First-principles data

Formula & Symmetry & System & Method & Remark & Result \\
\hline
O$_{12}$Rh$_{2}$Se$_{4}$Sr & No. 10 & conduction-band electrons & HSE06 + spin-orbit coupling & - & Seebeck coefficient S at room temperature and doping concentration 1e+18 cm⁻³ -620 μV K⁻¹; Seebeck coefficient S at room temperature and doping concentration 1e+19 cm⁻³ -424 μV K⁻¹; Seebeck coefficient S at room temperature and doping concentration 1e+20 cm⁻³ -246 μV K⁻¹; Seebeck coefficient S at room temperature and doping concentration 1e+21 cm⁻³ -116 μV K⁻¹ \\
AgCd$_{2}$InS$_{4}$ & No. 121 & holes in the valence band & HSE06 + spin-orbit coupling & - & Seebeck coefficient S at room temperature and doping concentration 1e+18 cm⁻³ 526 μV K⁻¹; Seebeck coefficient S at room temperature and doping concentration 1e+19 cm⁻³ 335 μV K⁻¹; Seebeck coefficient S at room temperature and doping concentration 1e+20 cm⁻³ 179 μV K⁻¹; Seebeck coefficient S at room temperature and doping concentration 1e+21 cm⁻³ 72 μV K⁻¹ \\
Ag$_{2}$GeHgSe$_{3}$Te & No. 8 & holes in the valence band & r2SCAN + spin-orbit coupling & The undoped crystal's own electrons and holes change the coefficient by 10 μV/K or more up to 10¹⁹ per cm³ at 300 K, up to 10²⁰ at 600 K and up to 10²⁰ at 900 K, and the second set's often at heavier doping and lower temperature too. Those values, of which some even have their sign reversed, hang on the gap, and on giving electrons and holes the same relaxation time. r2SCAN usually makes a gap too narrow. HSE06 gives these bands a gap of 0.35 eV & Seebeck coefficient S at room temperature and doping concentration 1e+18 cm⁻³ -4 μV K⁻¹; Seebeck coefficient S at room temperature and doping concentration 1e+19 cm⁻³ 196 μV K⁻¹; Seebeck coefficient S at room temperature and doping concentration 1e+20 cm⁻³ 136 μV K⁻¹; Seebeck coefficient S at room temperature and doping concentration 1e+21 cm⁻³ 50 μV K⁻¹ \\
CdGe$_{2}$Y$_{2}$ & No. 127 & holes in the valence band & HSE06 + spin-orbit coupling & - & Seebeck coefficient S at room temperature and doping concentration 1e+18 cm⁻³ -1 μV K⁻¹; Seebeck coefficient S at room temperature and doping concentration 1e+19 cm⁻³ -1 μV K⁻¹; Seebeck coefficient S at room temperature and doping concentration 1e+20 cm⁻³ -1 μV K⁻¹; Seebeck coefficient S at room temperature and doping concentration 1e+21 cm⁻³ 0 μV K⁻¹ \\
3R-calcium digermanide & No. 166 & conduction-band electrons & r2SCAN + spin-orbit coupling & The undoped crystal's own electrons and holes change the coefficient by 10 μV/K or more up to 10²¹ per cm³ at 300 K, up to 10²¹ at 600 K and up to 10²¹ at 900 K, and the second set's often at heavier doping and lower temperature too. Those values hang on the overlap, and on giving electrons and holes the same relaxation time. r2SCAN can close a real gap & Seebeck coefficient S at room temperature and doping concentration 1e+18 cm⁻³ -25 μV K⁻¹; Seebeck coefficient S at room temperature and doping concentration 1e+19 cm⁻³ -25 μV K⁻¹; Seebeck coefficient S at room temperature and doping concentration 1e+20 cm⁻³ -25 μV K⁻¹; Seebeck coefficient S at room temperature and doping concentration 1e+21 cm⁻³ -23 μV K⁻¹ \\
Ba$_{3}$Ge$_{2}$Mg & No. 72 & holes in the valence band & r2SCAN + spin-orbit coupling & The undoped crystal's own electrons and holes change the coefficient by 10 μV/K or more up to 10¹⁹ per cm³ at 600 K and up to 10²⁰ at 900 K, and the second set's often at heavier doping and lower temperature too. Those values, of which some even have their sign reversed, hang on the gap, and on giving electrons and holes the same relaxation time. r2SCAN usually makes a gap too narrow. HSE06 gives these bands a gap of 0.46 eV & Seebeck coefficient S at room temperature and doping concentration 1e+18 cm⁻³ 527 μV K⁻¹; Seebeck coefficient S at room temperature and doping concentration 1e+19 cm⁻³ 350 μV K⁻¹; Seebeck coefficient S at room temperature and doping concentration 1e+20 cm⁻³ 206 μV K⁻¹; Seebeck coefficient S at room temperature and doping concentration 1e+21 cm⁻³ 65 μV K⁻¹ \\
BaCa$_{2}$MgO$_{8}$Si$_{2}$ & No. 147 & conduction-band electrons & HSE06 + spin-orbit coupling & - & Seebeck coefficient S at room temperature and doping concentration 1e+18 cm⁻³ -379 μV K⁻¹; Seebeck coefficient S at room temperature and doping concentration 1e+19 cm⁻³ -191 μV K⁻¹; Seebeck coefficient S at room temperature and doping concentration 1e+20 cm⁻³ -59 μV K⁻¹ \\
MgB2C2 & Cmce & holes & r2SCAN + spin-orbit coupling & The undoped crystal's own electrons and holes change the coefficient by 10 μV/K or more up to 10¹⁸ per cm³ at 900 K, and the second set's often at heavier doping and lower temperature too. Those values hang on the gap, and on giving electrons and holes the same relaxation time. r2SCAN usually makes a gap too narrow. HSE06 gives these bands a gap of 1.85 eV & Seebeck coefficient S at room temperature and doping concentration 1e+18 cm⁻³ 582 μV K⁻¹; Seebeck coefficient S at room temperature and doping concentration 1e+19 cm⁻³ 386 μV K⁻¹; Seebeck coefficient S at room temperature and doping concentration 1e+20 cm⁻³ 202 μV K⁻¹; Seebeck coefficient S at room temperature and doping concentration 1e+21 cm⁻³ 73 μV K⁻¹ \\